Simulation summary

## Cu4TiTe4 [#121]
optB88-vdW results
unit cell volume: 437.1 Å³
number of formula units Z: 2

## PrOsC2 [#38]
DFT-r2SCAN results
cell volume V: 120.6 Å³
number of formula units Z: 2

## CuFeBr2I2 [P1]
DFT-r2SCAN results
volume of the unit cell: 201.9 Å³
number of atoms in the cell: 6

## YScAlN3 [#44]
PET-OMat-S+D3(BJ) (machine-learned potential) results
unit-cell volume (Z = 2): 137.4 Å³
volume per atom: 11.45 Å³

## GaBN2 [#187]
rev-vdW-DF2 results
unit cell volume (Z = 1): 50.99 Å³
volume per atom: 12.75 Å³

## TiMoBr2Cl4 [#12]
r2SCAN+U+rVV10 results
unit cell volume (Z = 4): 834.2 Å³

## ZnSe [#181]
HSEsol results
unit cell volume (Z = 3): 120.8 Å³

## DyNi2Pb [#225]
DFT-PBEsol results
cell volume: 269.6 Å³
number of formula units Z: 4
volume per atom: 16.85 Å³

## RbCr3TaO9 [Pmn21]
PBE+U results
unit cell volume: 362.3 Å³
number of formula units Z: 2

## MgYPd4Sn2 [#12]
DFT-PBEsol results
cell volume: 283.1 Å³
number of atoms in the cell: 16

## ScGaN2 [#166]
DFT-PBEsol results
volume of the conventional unit cell (hexagonal axes): 123.2 Å³
number of formula units Z: 3

## Ag2HfCl6 [P-31m]
HSE06+D3 results
conventional cell volume (Z = 1): 237.0 Å³

## C20H18N4 [#2]
PET-MAD-S 1.6+D3(BJ) (machine-learned potential) results
cell volume V: 396.2 Å³
number of atoms in the cell: 42
volume per atom: 9.433 Å³

## Mn3Fe6Co2Ni4 [P-1]
PET-OMat-S (machine-learned potential) results
unit cell volume: 162.3 Å³
number of formula units Z: 1

## PrAlO3 [#167]
r2SCAN+rVV10 results
cell volume V (hexagonal axes): 320.1 Å³
number of atoms in the cell: 30
volume per atom: 10.67 Å³

## ZrTiRh6 [#194]
DFT-r2SCAN results
unit cell volume: 233.6 Å³
number of formula units Z: 2

## Ag2CdPbTe4 [I-42m]
DFT-HSE06 results
unit cell volume (16 atoms): 558.0 Å³

## Sr3Ni2Ge2H3F [Imm2]
DFT-r2SCAN results
conventional cell volume (22 atoms): 381.3 Å³
volume per atom: 17.33 Å³

## HfTa2ZrSi4 [#25]
DFT (LDA) results
unit cell volume: 130.6 Å³
number of atoms in the cell: 8
volume per atom: 16.32 Å³

## RuPd3Ir2Si3 [#8]
DFT-r2SCAN results
volume of the unit cell: 507.2 Å³
number of formula units Z: 4
volume per atom: 14.09 Å³

## Sc5Bi4Te [#87]
DFT-PBEsol results
unit cell volume: 516.8 Å³
number of atoms in the cell: 20

## Cd6SSe2Te3 [#8]
DFT-PBE results
unit-cell volume (24 atoms): 774.1 Å³
volume per atom: 32.25 Å³

## Si
DFT-PBE results
conventional cell volume (8 atoms): 163.7 Å³

## Ba4SrPbN2Bi2 [#65]
DFT-r2SCAN results
volume of the conventional unit cell (20 atoms): 639.0 Å³

## Cs2Bi2PaTe6 [C2/m]
r2SCAN+rVV10 results
cell volume (Z = 2): 952.2 Å³

## BiSbOS2 [#129]
r2SCAN+D3(BJ) results
volume of the unit cell: 207.4 Å³
number of formula units Z: 2

## Cs3Pd2Pb10 [#38]
r2SCAN+rVV10 results
unit cell volume (Z = 2): 1317 Å³

## CuMnInSe3 [#8]
r2SCAN+rVV10 results
cell volume: 291.8 Å³
number of formula units Z: 2

## Ta2Pd4Ag2Hg [Cm]
PET-OMAD-S (machine-learned potential) results
volume of the unit cell: 285.9 Å³
number of formula units Z: 2

## PdGe2S2 [#148]
DFT-r2SCAN results
volume of the unit cell (hexagonal axes, 45 atoms): 914.4 Å³

## Sc2AlInN4 [#69]
DFT-PBEsol results
unit cell volume (64 atoms): 699.1 Å³

## Ni3CoO4 [#139]
r2SCAN+U results
volume of the conventional unit cell (16 atoms): 148.5 Å³